{"compound": "Fe₂Co", "space_group": "C2/m", "method": "r2SCAN", "energy of formation [eV/atom]": -0.13}
{"compound": "Hf2Cu2GaSiAs2", "space_group": "P-4m2", "method": "r²SCAN+SOC", "volume [Å³/atom]": 16.0}
{"compound": "MgPd₆In", "space_group": "P-6m2", "method": "r2SCAN", "mean Bader basin volume (Mg) [Å³]": 5.5, "mean Bader basin volume (Pd) [Å³]": 17.6, "mean Bader basin volume (In) [Å³]": 14.4}
{"compound": "RaCuS₃", "space_group": "P2₁", "method": "r²SCAN+rVV10", "volume [Å³/atom]": 25.3}
{"compound": "Ca2Ag3Sn5", "space_group": "Cmc21", "method": "r2SCAN", "volume [Å³/atom]": 24.6}
{"compound": "NpNi₂Si₂", "space_group": "I4/mmm", "method": "r2SCAN", "nearest neighbours (Ni–Si) [Å]": 2.30, "nearest neighbours (Np–Si) [Å]": 3.05}
{"compound": "HgC₄N₂H₄Cl₂", "space_group": "Imma", "method": "r²SCAN + spin-orbit coupling", "valence spin splitting [meV]": 0.00, "valence spin splitting coefficient α [eV Å]": 0.00, "conduction spin splitting [meV]": 0.00, "conduction spin splitting coefficient α [eV Å]": 0.00}
{"compound": "C₁₈H₁₄MnN₈O₄", "space_group": "P-1", "method": "r²SCAN+rVV10", "field gradient Vzz (Mn) [×10²¹ V/m²]": 0.40, "field gradient's asymmetry (Mn)": 0.95, "quadrupole coupling size (Mn) [MHz]": 3.23, "highest NQR line (Mn) [MHz]": 0.861}